Calculations on W2TiSe4Te2 in P3m1 with r2SCAN+rVV10 yield a unit-cell volume (9 atoms) of 208.8 Å³.